{"formula": "Tl2YEu", "sg": "P4/mmm", "xc": "DFT-r2SCAN", "magnetization M [μB/atom]": 1.8}
{"formula": "NpTlNaCl6", "sg": "P-31c", "xc": "r²SCAN+U", "magnetization M [μB/atom]": 0.3}
{"formula": "AuTi5", "sg": "Cmmm", "xc": "DFT-r2SCAN", "magnetization M [μB/atom]": 0.0}
{"formula": "NbO2", "sg": "P-1", "xc": "DFT-r2SCAN", "magnetization M [μB/atom]": 0.0}
{"formula": "SnVO4", "sg": "Cmmm", "xc": "DFT-HSE06", "magnetization M [μB/atom]": 0.2}
{"formula": "PbAs2O6", "sg": "P-31m", "xc": "DFT-HSE06", "magnetization M [μB/atom]": 0.0}
{"formula": "Zr3Pd4Bi4", "sg": "P-43m", "xc": "DFT-r2SCAN", "magnetization M [μB/atom]": 0.0}
{"formula": "Rh12Mn2MoCr", "sg": "I4/mmm", "xc": "DFT-r2SCAN", "magnetization M [μB/atom]": 0.6}
{"formula": "Al2Zn3S6", "sg": "R3", "xc": "DFT-HSE06", "magnetization M [μB/atom]": 0.0}
{"formula": "NbO(PO4)", "sg": "Cc", "xc": "DFT-r2SCAN", "magnetization M [μB/atom]": 0.0}
{"formula": "Na2SbF6", "sg": "P42/mnm", "xc": "DFT-r2SCAN", "magnetization M [μB/atom]": 0.0}
{"formula": "Sn8Fe7NiCu16Se32", "sg": "Cm", "xc": "DFT-r2SCAN", "remark": "the magnetic order is undecided", "magnetization M [μB/atom]": 0.0}